DFT results

Formula	Space group	System	Method	Remark	Result
orthorhombic Sr₂ZnO₃	Pnma, orthorhombic	strontium-on-zinc antisite defect	DD-RSH-CAM	-	transition level above valence band (+2/+1) 0.35 eV; transition level below conduction band (+2/+1) 5.43 eV; transition level above valence band (+1/0) 1.33 eV; transition level below conduction band (+1/0) 4.44 eV
glassy In₀.₇₁Ga₀.₁₆Mg₀.₁₃O₁.₄₃₅	-	-	r2SCAN+rVV10	a learned potential made the glass	mean Born charge (Ga) 2.94 e; mean Born charge (In) 3.23 e; mean Born charge (Mg) 2.12 e; mean Born charge (O) -2.12 e
monoclinic Y₄In₂O	P2₁/m, monoclinic	-	DFT-r2SCAN	-	resistivity times mean free path along worst axis 92.4 ×10⁻¹⁶ Ω m²; spin polarisation of current 5 %
tetragonal Cu₈Si	I4/mmm, tetragonal	-	DFT-r2SCAN	-	plasma energy 7.5 eV; root mean square Fermi speed 0.94 ×10⁶ m/s; coupling weighted logarithmic mean phonon energy 18 meV; coupling weighted root mean square phonon energy 22 meV; lambda times mean square phonon energy 110 meV²; phonon energy below which half of lambda lies 18 meV
monoclinic Sc₂GeO₅	C2/c, monoclinic	-	DFT-r2SCAN	-	elastic constant (C44) 77.7 GPa; elastic constant (C55) 65.8 GPa; elastic constant (C66) 41.6 GPa; elastic constant (C15) 6.1 GPa; elastic constant (C25) 14.0 GPa; elastic constant (C35) 5.5 GPa
orthorhombic RuSi₂	Cmce, orthorhombic	(110) surface plane, Si-terminated, with Si and Si beneath, from the bulk band edges	DFT-HSE06	-	surface electron affinity 3.65 eV
orthorhombic La₃NbO₇	Pnma, orthorhombic	-	DFT-r2SCAN	-	static dielectric constant 31.9
trigonal LaMgAg₂In₂	P3̄m1, trigonal	at the lattice parameters of SrMgAg₂In₂	SG4	-	density of states within about 0.2 eV of the Fermi level 0.612 states/eV per atom
tetragonal Co₂PdPt₃	P4/mmm, tetragonal	-	DFT-r2SCAN	-	states at the Fermi level 0.77 per eV per atom
Y2ZnO4	C2/m	-	DFT-r2SCAN	-	elastic constant (C11) 242 GPa; elastic constant (C12) 109 GPa; elastic constant (C13) 88.3 GPa; elastic constant (C22) 191 GPa; elastic constant (C23) 82.7 GPa; elastic constant (C33) 229 GPa
Sc2Cr3Si4	P41212	-	DFT-r2SCAN	-	density 4.56 g/cm³; energy above competing phases -13 meV/atom; cohesive energy 4.66 eV/atom; states at Fermi level 0.20 per eV per atom
triclinic BaCaAs₂O₇	P1̄, triclinic	-	DFT-r2SCAN	-	bulk over shear modulus 2.93; longitudinal sound speed 4.47 km/s; transverse sound speed 2.16 km/s; mean sound speed 2.43 km/s; Debye temperature 293 K; minimum lattice thermal conductivity 0.80 W/(m K)
rhombohedral Ba₂Pt₆ZnSi	R3̄m, rhombohedral	-	DFT-r2SCAN	-	wavelength (dip in reflectance) 720 nm; reflectance (dip in reflectance) 49 %
Zn3In2O6	P21/m	-	DFT-r2SCAN	-	electrons per atom (filled shells, Zn 3d) 9.9; band centre from the valence band top (filled shells, Zn 3d) -4.30 eV; electrons per atom (filled shells, In 5s) 0.6; band centre from the valence band top (filled shells, In 5s) -4.99 eV; electrons per atom (filled shells, In 5p) 0.8; band centre from the valence band top (filled shells, In 5p) -3.44 eV
monoclinic InGaZnO₄	P2/m, monoclinic	zinc–vacancy complex (Zn(Ga)–V(O)), ordered alloy	DFT-HSE06	-	metastable transition level above valence band (0/-1) 2.83 eV; metastable transition level below conduction band (0/-1) 0.15 eV
tetragonal Nb₂Rh₃In	P4/mmm, tetragonal	-	DFT-r2SCAN	-	formation energy -0.47 eV per atom
trigonal Cs₃NaNp₂O₉	P3̄m1, trigonal	-	r2SCAN + spin-orbit coupling	-	valence spin splitting 0.00 meV; valence spin splitting coefficient α 0.00 eV Å; conduction spin splitting 0.00 meV; conduction spin splitting coefficient α 0.00 eV Å
GeSbTe	P-3m1	-	r2SCAN+rVV10	-	density 6.03 g/cm³; energy above competing phases 36 meV/atom; cohesive energy 3.16 eV/atom; states at Fermi level 0.02 per eV per atom
orthorhombic K₂CaInSb₂	Ibam, orthorhombic	-	r2SCAN+rVV10	-	states at Fermi level with spin-orbit coupling 0.22 per eV per atom
AcVO4	P21/c	-	DFT-r2SCAN	-	formation energy -3.32 eV per atom
orthorhombic ordered Ba₀.₅Sr₀.₅Ge	Pmc2₁, orthorhombic	-	DFT-r2SCAN	-	resistivity times mean free path along worst axis 100 ×10⁻¹⁶ Ω m²
hexagonal HfAuGa	P6̄m2, hexagonal	hole transport	HSE06 + spin-orbit coupling	-	Seebeck coefficient at 900 K (doping 1e+18 per cm³) -14 μV/K; Seebeck coefficient at 900 K (doping 1e+19 per cm³) -14 μV/K; Seebeck coefficient at 900 K (doping 1e+20 per cm³) -12 μV/K; Seebeck coefficient at 900 K (doping 1e+21 per cm³) 6 μV/K
tetragonal WFe₅Al₄	P4/mmm, tetragonal	-	DFT-r2SCAN	-	resistivity times mean free path along worst axis 66.1 ×10⁻¹⁶ Ω m²
hexagonal CaNi₃Al₂	P6/mmm, hexagonal	-	DFT (LDA)	-	lowest optical phonon at the zone centre (negative if imaginary) -35.66 cm⁻¹